Crystal & Space group & Case & Method & Distance from Ge to its farthest first-shell neighbor [angstrom] & (010) out-of-plane strain [%] \\
\hline
SrNiGe2 & Cmcm, orthorhombic & biaxially strained by +1.2% in the (010) plane & r²SCAN & 2.588 & -1.043 \\